Computed values

Compound & Symmetry & Case & Method & Remark & Result & lab value \\
\hline
Cu2Sb-type MnAlGe & - & Sn on the Ge site, with 12.5% tin & LDA & - & mean density of states in a window of roughly ±0.4 eV centred on E$_F$ 0.586 states/eV per atom; spin polarisation near the Fermi level -23.89 %; net spin magnetic moment per cell 15.66 μ_B; largest local spin magnetic moment μ$_{spin}$ 2.202 μ_B & - \\
NbMnNi$_4$ & C2/m, no. 12 & - & r²SCAN & - & maximum sphere-projected spin moment 3.43 μ_B & - \\
Cu$_4$GeS$_4$ & P2$_1$/c, no. 14 & - & r²SCAN & - & average atomic basin volume of copper from Bader analysis 13.3 Å^3; average atomic basin volume of germanium from Bader analysis 13.8 Å^3; average atomic basin volume of sulfur from Bader analysis 22.3 Å^3 & - \\
BaPtWO$_6$ & P312, no. 149 & - & r2SCAN+D3(BJ) & - & static relative permittivity 14.1 & - \\
BiMnIrO$_6$ & P4$_2$nm, no. 102 & - & r2SCAN+U & - & incompressibility 155 GPa & - \\
ScInSe$_3$ & Cmc2$_1$, no. 36 & - & r2SCAN+rVV10 & - & m$_h$* (DOS) 1.3 mₑ; 300 K effective density of valence-band states N$_V$ 3.5e+19 cm⁻³; energy offset between the first and second valence bands 0.16 eV & - \\
BaCu$_2$GeS$_4$ & P3$_1$21, no. 152 & Cu-on-Ba antisite, optimal growth conditions for forming the defect & r2SCAN with HSE06 band edges & further charges may be stable & defect formation energy with E$_F$ halfway between the VBM and CBM 1.32 eV & - \\
CdPd(CN)$_6$ & Fm$\bar{3}$m, no. 225 & - & r²SCAN & - & mean Bader charge on cadmium atoms 1.45 e; mean Bader charge on palladium atoms 1.01 e; mean Bader charge on carbon atoms 0.95 e; mean Bader charge on nitrogen atoms -1.36 e & - \\
Y$_8$Zn$_2$Ga & C2/m, no. 12 & - & r²SCAN & - & average atomic basin volume of yttrium from Bader analysis 22.9 Å^3; average atomic basin volume of zinc from Bader analysis 37.9 Å^3; average atomic basin volume of gallium from Bader analysis 42.4 Å^3 & - \\
VGeAs & I4mm & on the lattice of NbGeAs & optB88-vdW & - & minimum optical phonon frequency ω$_{min}$ at the Γ point (imaginary modes negative) 93.57 cm-1 & - \\
Zr$_6$WPt & I4/mmm, no. 139 & -1.6% [110] uniaxial strain & HSE06 & - & minimum optical phonon frequency ω$_{min}$ at the Γ point (imaginary modes negative) 103.9 cm-1 & - \\
rock-salt SmS & - & 4f electrons not frozen in the core & LDA & - & ΔH$_f$ -2.33 eV/atom & formation enthalpy -431 kJ/mol (cubic, 298 K) \\